Calculated properties

According to r2SCAN+U, Ca₂O₃V (P-3m1) has a unit cell volume of 73.74 Å³, a number of formula units Z of 1 and a volume per atom of 12.29 Å³.

At the r2SCAN+rVV10 level, Ge4As2Te7 (R3m) shows a volume of the conventional unit cell (hexagonal axes) of 1068 Å³, a number of formula units Z of 3 and a volume per atom of 27.38 Å³.

At the SCAN level, AsFe₄InTi₂ (R-3m) shows a unit cell volume (hexagonal axes) of 299.9 Å³ and a number of atoms in the cell of 24.

At the r2SCAN+rVV10 level, laitakarite (Bi₄Se₃) shows a unit cell volume (hexagonal axes) of 643.6 Å³, a number of formula units Z of 3 and a volume per atom of 30.65 Å³.

According to HSE, TiAs2O5 (P21/c) has a volume of the unit cell of 682.6 Å³ and a number of formula units Z of 4.

According to GGA-PBEsol, AuCu₃PdPt (I4/mmm) has a unit-cell volume of 322.9 Å³ and a number of formula units Z of 4.

At the r²SCAN level, HfNbAg (P4/nmm) shows a conventional cell volume of 113.0 Å³, a number of formula units Z of 2 and a volume per atom of 18.83 Å³.

According to PET-OMAD-S (machine-learned potential), Al₂CSc₄SiZr₂ (I4/mmm) has a unit-cell volume (Z = 2) of 408.9 Å³.

According to GGA-PBE, sphalerite SeZn has a conventional cell volume (Z = 4) of 188.7 Å³ and a volume per atom of 23.59 Å³.

According to GGA-PBEsol, BaSnS3 (C2/m) has a unit cell volume (Z = 4) of 551.8 Å³.

According to LDA, Mg₂SbTe₂ (P6₃/mmc) has a unit cell volume (Z = 2) of 274.5 Å³.

According to r²SCAN, Mg₁₉O₂₀Ti (Cmmm) has a unit cell volume of 1498 Å³ and a number of formula units Z of 4.